Calculated properties

Task: estimate the r2SCAN+rVV10 result for PtNi$_8$ (I4/mmm) (spins ferromagnetic).
Answer: D(E) averaged from about 0.4 eV below to about 0.4 eV above E$_F$ 1.172 states/eV per atom, spin polarization around the Fermi energy -74.38 % and largest atomic spin magnetic moment 0.835 μB